Computed values

VMnI4 (P2/m) | r2SCAN+U+rVV10 shifted to the HSE06 gap | refractive index nc at 589 nm 2.21 | b-axis refractive index at 589 nm 2.29 | index of refraction for a-polarized light (589 nm) 2.29
HfNi16Si15O48 (P1) | r2SCAN+U | maximum on-site magnetic moment 1.72 Bohr magnetons | saturation magnetization 0.00 T | ferromagnetic stabilization energy relative to the lowest competing magnetic order -2 meV per magnetic atom